1. Ti3Nb2VGeSi2 (Amm2): PET-MAD-S 1.6 (machine-learned potential) conventional cell volume (Z = 2) 282.3 Å³, volume per atom 15.68 Å³
2. K3InCl6 (R-3): DFT (PBEsol) conventional cell volume (hexagonal axes, 30 atoms) 912.3 Å³, volume per atom 30.41 Å³
3. CaThGe3 (P-4m2): r2SCAN meta-GGA conventional cell volume (Z = 2) 237.9 Å³
4. LiBe4H5(BH4)4 (I4): r2SCAN meta-GGA conventional cell volume 628.8 Å³, number of formula units Z 2
5. SnSb (R3m): r²SCAN+rVV10 conventional cell volume (hexagonal axes, 30 atoms) 861.0 Å³
6. GaGeO3 (P-31m): SCAN+rVV10 conventional cell volume 123.9 Å³, number of formula units Z 2
7. Fe7Co (P-6m2): r2SCAN meta-GGA conventional cell volume (8 atoms) 78.97 Å³
8. K3Fe2Cl9 (P-3m1): r²SCAN+U+rVV10 conventional cell volume (Z = 1) 342.2 Å³, volume per atom 24.44 Å³
9. MgZn3S3Te (P3m1): BEEF-vdW conventional cell volume 188.0 Å³, number of formula units Z 1
10. TaIrSi2 (Pmc21): PET-OMat-S (machine-learned potential) conventional cell volume 118.7 Å³, number of atoms in the cell 8
11. CsTlCeCl6 (P-31c): r²SCAN+rVV10 conventional cell volume (Z = 2) 671.6 Å³
12. LiRh2Si2 (P4/mbm): DFT (PBEsol) conventional cell volume 132.6 Å³, number of formula units Z 2
13. LaCoAs (I4_1md): DFT (PBEsol) conventional cell volume (12 atoms) 235.7 Å³, volume per atom 19.64 Å³
14. MnPa2O6 (C2/c): r²SCAN+U conventional cell volume (36 atoms) 454.0 Å³, volume per atom 12.61 Å³
15. ZrRh2 (P63/mmc): r²SCAN+rVV10 conventional cell volume 95.67 Å³, number of formula units Z 2
16. Zr(SO4)2 (P-3m1): DFT (PBEsol) conventional cell volume (Z = 1) 152.0 Å³